{"formula": "Au4Ag2Bi3", "sg": "C2/m", "xc": "HSE06 hybrid DFT", "theoretical band-gap energy [eV]": 0.0}
{"formula": "Sr2CaGe2N2", "sg": "P21/m", "xc": "r2SCAN meta-GGA", "theoretical band-gap energy [eV]": 0.0}
{"formula": "Na3Mn3CrSe8", "sg": "R-3m", "xc": "HSE06 hybrid DFT", "theoretical band-gap energy [eV]": 0.0}
{"formula": "AgNbS4", "sg": "P1", "xc": "HSE06 hybrid DFT", "theoretical band-gap energy [eV]": 2.0}
{"formula": "V5Mo2", "sg": "C2/m", "xc": "r2SCAN+SOC", "theoretical band-gap energy [eV]": 0.0}
{"formula": "Al2AmSi2O8", "sg": "P-3c1", "xc": "HSE06 hybrid DFT", "theoretical band-gap energy [eV]": 1.9}
{"formula": "GaAl3As3Sb", "sg": "P3m1", "case": "-1.2% biaxial strain in the (0001) plane", "xc": "HSE06 hybrid DFT", "theoretical band-gap energy [eV]": 1.0}
{"formula": "MgCdTe2", "sg": "Cm", "xc": "r2SCAN+D3(BJ)", "theoretical band-gap energy [eV]": 2.0}
{"formula": "ordered FeCo2Si1.5Ge0.5", "sg": "Pmm2", "case": "+2% axial strain in the [001] direction", "xc": "TM", "theoretical band-gap energy [eV]": 0.0}
{"formula": "Ba4SbTe2", "sg": "I41/amd", "xc": "HSE06 hybrid DFT", "theoretical band-gap energy [eV]": 0.0}
{"formula": "ordered Hf0.5Zr0.5SnSe4", "sg": "I-4m2", "xc": "HSE06 hybrid DFT", "theoretical band-gap energy [eV]": 0.8}
{"formula": "Zn4Se3SF4", "sg": "P1", "xc": "r2SCAN+D3(BJ)", "theoretical band-gap energy [eV]": 1.8}